Q: What does r²SCAN give for Y4ZnGa3 (Imm2, no. 44)?
A: The hull distance is 14 meV/atom, the atomization energy per atom is 3.97 eV per atom, the density of states at the Fermi level is 0.58 per eV per atom, the unrenormalised electronic heat capacity coefficient is 10.88 mJ/(mol K²) and the D_calc is 5.49 g/cm^3.